Calculated properties

Task: estimate the r2SCAN result for the (130) surface plane of La-Sn-Bi compound LaSnBi (space group Cmcm, #63) (remark: on (130), next to La and Sn).
Answer: Ea(H₂* dissociation, r2SCAN) 0.26 eV, r2SCAN E_act for surface dissociation of H₂ (gas-phase initial state) 0.044 eV, final-state energy for H₂ dissociation onto adjacent sites (r2SCAN) -0.24 eV and r2SCAN transition-state energy for H₂ dissociation 0.04 eV

Task: estimate the r2SCAN result for the (111) surface of Ag2S (space group P212121) (remark: on the AgS side of (111), nearest to Ag and S).
Answer: Ea(H₂* dissociation, r2SCAN) 0.93 eV, r2SCAN E_act for surface dissociation of H₂ (gas-phase initial state) 0.86 eV, final-state energy for H₂ dissociation onto adjacent sites (r2SCAN) 0.40 eV and r2SCAN transition-state energy for H₂ dissociation 0.86 eV

Task: estimate the r2SCAN result for the (100) surface of Bi2MoO4(TeO3)2 (space group C2/c) (remark: on (100), nearest to O).
Answer: Ea(H₂* dissociation, r2SCAN) 1.11 eV, r2SCAN E_act for surface dissociation of H₂ (gas-phase initial state) 1.053 eV and r2SCAN transition-state energy for H₂ dissociation 1.05 eV

Task: estimate the r2SCAN result for zircon-type gadolinium vanadate (100) (remark: on (100), next to Gd and O).
Answer: Ea(H₂* dissociation, r2SCAN) 1.73 eV, r2SCAN E_act for surface dissociation of H₂ (gas-phase initial state) 1.591 eV and r2SCAN transition-state energy for H₂ dissociation 1.59 eV